| formula | space group | system | method | remark | result |
|---|---|---|---|---|---|
| Fe6ZnInN2 | Fm-3m, no. 225 | - | GGA-PBEsol | - | density 8.43 g/cm³; energy above competing phases 12 meV/atom; states at Fermi level 0.80 per eV per atom |
| CaRh2Si | Pnma, no. 62 | - | r²SCAN | - | density 6.87 g/cm³; energy above competing phases 116 meV/atom; cohesive energy 5.15 eV/atom; states at Fermi level 0.42 per eV per atom |
| LaPd2O4 | I4_1/a, no. 88 | - | r²SCAN | - | density 7.61 g/cm³; energy above competing phases -33 meV/atom; cohesive energy 5.11 eV/atom; states at Fermi level 0.54 per eV per atom |
| melt-quenched amorphous As–Te–Se (5 at.% As, 28 at.% Te and 67 at.% Se) | - | - | r2SCAN+rVV10 | a learned potential made the glass | density 4.80 g/cm³ |
| HoOs2B2 | Fddd, no. 70 | - | r²SCAN | - | density 13.04 g/cm³; energy above competing phases -19 meV/atom; states at Fermi level 0.29 per eV per atom |
| YSc2AgN | P4/mmm, no. 123 | - | r²SCAN | - | density 5.31 g/cm³ |
| Y5GaTe5 | C2/m, no. 12 | - | HSE06 | - | density 5.56 g/cm³; energy above competing phases 25 meV/atom |
| Rb2NiSe3 | P2_1/m, no. 11 | - | r²SCAN | - | density 4.33 g/cm³; cohesive energy 3.18 eV/atom |
| CrGe2F6 | C2/c, no. 15 | - | r2SCAN+U+rVV10 | elastically unstable | density 3.50 g/cm³ |
| IrPb | Cmcm, no. 63 | - | GGA-PBEsol | - | density 16.02 g/cm³; mean distance to the nearest neighbour 2.766 Å; lattice constant a 4.138 Å; lattice constant b 7.142 Å; lattice constant c 5.605 Å; mean distance from the Pb site to its 8 nearest neighbours 2.993 Å |
| Hf2N2AtBr | C2/c, no. 15 | - | r2SCAN+D3(BJ) | - | density 7.909 g/cm³; mean distance to the nearest neighbour 2.377 Å; lattice constant a 7.290 Å; lattice constant b 19.00 Å; lattice constant c 5.476 Å; β of the conventional cell 131.6 ° |
| BiGa3O6 | Pbcm, no. 57 | spin-restricted | r2SCAN+U+rVV10 | - | density 7.90 g/cm³ |
| LiMgCr(PO4)2 | Cm, no. 8 | - | r2SCAN+U | - | density 3.47 g/cm³; energy above competing phases 16 meV/atom |
| amorphous La50Nb24Zr21Hf5 oxide | - | - | r2SCAN+rVV10 | a learned potential made the glass | density 5.92 g/cm³ |
| melt-quenched amorphous Bi0.63Nb0.25Al0.12Ox | - | - | r2SCAN+rVV10 | a learned potential made the glass | density 7.01 g/cm³ |
| amorphous As7Se73S20 | - | - | r2SCAN+rVV10 | a learned potential made the glass | density 3.816 g/cm³; Young's modulus 11.445 GPa; mean coordination 2.067; mean bond length 2.314 Å; formation energy 0.082 eV/atom |
| GdNiAl4 | Cmcm, no. 63 | - | r²SCAN | - | density 5.22 g/cm³; energy above competing phases -1 meV/atom; cohesive energy 4.41 eV/atom; states at Fermi level 0.32 per eV per atom |
| Rb2PdCr2Te2Se2 | Fmm2 | - | r2SCAN+rVV10 | - | density 5.03 g/cm³; energy above competing phases 92 meV/atom; cohesive energy 3.44 eV/atom |
| Ho2Ir | Pnma, no. 62 | - | r²SCAN | - | density 12.26 g/cm³; energy above competing phases 15 meV/atom; states at Fermi level 0.89 per eV per atom |
| BePbP2 | I-42d, no. 122 | - | r²SCAN | - | density 5.52 g/cm³; energy above competing phases 201 meV/atom; cohesive energy 3.45 eV/atom |
| amorphous Al57Zn37Si6 oxide | - | - | r2SCAN+rVV10 | a learned potential made the glass | density 3.85 g/cm³ |
| Cr5Co3 | Cmmm, no. 65 | - | GGA-PBEsol | - | density 8.432 g/cm³; mean distance to the nearest neighbour 2.357 Å; lattice constant a 5.850 Å; lattice constant b 7.688 Å; lattice constant c 3.825 Å; mean distance from the Co site to its 14 nearest neighbours 2.572 Å |
| ErCuO2 | I4_1/amd, no. 141 | - | HSE06 | - | density 8.45 g/cm³; energy above competing phases 172 meV/atom |
| Cu2MnTe3 | P2_1/m, no. 11 | - | r²SCAN | - | density 6.35 g/cm³; energy above competing phases 18 meV/atom; cohesive energy 3.22 eV/atom; states at Fermi level 0.39 per eV per atom |
| CuGe | Imma, no. 74 | - | r²SCAN | - | density 7.40 g/cm³; energy above competing phases 133 meV/atom; cohesive energy 3.75 eV/atom; states at Fermi level 0.25 per eV per atom |
| Ca4AlZr4Ge7O28 | P1, no. 1 | - | r²SCAN | - | density 4.22 g/cm³; energy above competing phases 54 meV/atom; cohesive energy 5.91 eV/atom |
| Pt3Ge5 | P2_1, no. 4 | spin-restricted | r²SCAN | - | density 11.00 g/cm³; cohesive energy 4.93 eV/atom; states at Fermi level 0.282 per eV per atom |
| SnNbO3 | C2/c, no. 15 | - | r2SCAN+rVV10 | - | density 5.95 g/cm³; states at Fermi level 0.08 per eV per atom |
| VMoO5F | Pc | - | r2SCAN+U | - | density 4.00 g/cm³; energy above competing phases 31 meV/atom |
| PrRe2 | P63/mmc | - | r²SCAN | - | density 14.5 g/cm³ |
| LuFeBC | Pm, no. 6 | - | r²SCAN | - | density 8.62 g/cm³; cohesive energy 6.01 eV/atom; states at Fermi level 0.138 per eV per atom |
| TiPtCu2 | P4/mmm, no. 123 | - | r²SCAN | - | density 11.24 g/cm³; mean distance to the nearest neighbour 2.617 Å; lattice constant a 3.701 Å; lattice constant c 3.993 Å; mean distance from the Cu site to its 12 nearest neighbours 2.687 Å |